Computed values

formula	symmetry	system	functional	Sommerfeld constant [mJ/(mol K²)]
NbW$_4$Mo(100) surface	C2/m, No. 12	3.9 Å thick layer	PBEsol+DMFT	14.424